Computed values

r2SCAN+rVV10 gives orthorhombic C12H12GdNaO12 (#20) an E_VBM − E_VBM(opposite spin) of 0.00 eV and an opposite-spin conduction band edge above the CBM of 0.00 eV.
r2SCAN+rVV10 with HSE06 band edges gives cubic TaN(100) deposited on rhombohedral InGaZnO4(11-20) (remark: this method failed a lab check: a barrier's change between two metals on one substrate) an n-type Schottky barrier of -0.281 eV and a p-type Schottky barrier of 3.27 eV.